Calculated properties

Q: What does r2SCAN+rVV10 give for UMg$_2$K$_3$Se$_6$ (C2/m)?
A: The enthalpy of formation is -1.5 eV per atom.

Q: What does r2SCAN meta-GGA give for ZnIr$_2$Fe (P4/mmm)?
A: The volume per atom is 14 Å³ per atom.

Q: What does PET-MAD-S 1.6+D3(BJ) (machine-learned potential) give for the (010) surface plane of Ca$_5$SrS$_6$ (C2/m) (film 18.1 angstroms in thickness)?
A: The specific surface energy is 1.2 J/m^2.

In experiments on PbS (Fm-3m), the bulk modulus is 58.6 GPa (galena, single crystal, 298 K, adiabatic).
Task: estimate the DFT (PBEsol) result for galena (PbS) (Fm$\bar{3}$m).
Answer: compression modulus 60 GPa

Task: estimate the r2SCAN meta-GGA result for VScBa$_2$O$_6$ (Fm$\bar{3}$m).
Answer: compression modulus 165 GPa

Q: What does r2SCAN+rVV10 give for Cd$_2$PbCs$_2$Te$_4$ (C2/m)?
A: The electron effective mass along a direction 3° from [100] is 0.26 m_e, the electron effective mass along b is 0.37 m_e and the electron effective mass at 3° from the normal to the ab plane is 12 m_e.

Task: estimate the r2SCAN+U+rVV10 shifted to the HSE06 gap result for Mn$_2$CoO$_6$ (C2/m).
Answer: index of refraction at 29° to the a-axis for a wavelength of 589 nm 2.36, refractive index at 589 nm at 42° to the c axis 3.01 and b-axis refractive index at 589 nm 3.03

Task: estimate the r2SCAN+rVV10 result for BiGa$_5$P$_4$ (P3m1).
Answer: net spin moment 0.0 μ_B/atom

Q: What does r2SCAN meta-GGA give for AlFeCrB$_2$ (Amm2)?
A: The compression modulus is 219 GPa.

Q: What does r2SCAN meta-GGA give for Au$_2$Na$_2$P$_2$S$_6$ (C2)?
A: The hole effective mass along [010] is 0.42 m_e, the hole effective mass m$_h$* at 2° from [100] is 3.9 m_e and the valence-band hole effective mass at an angle of 2° to the reciprocal axis c* is 9.5 m_e.

Task: estimate the r2SCAN meta-GGA result for Cd$_2$ZnTi (P4/mmm).
Answer: volume per atom 18 Å³ per atom

Q: What does r2SCAN+U give for Co$_3$B$_7$O$_{13}$I (R3c)?
A: The net spin moment is 0.0 μ_B/atom.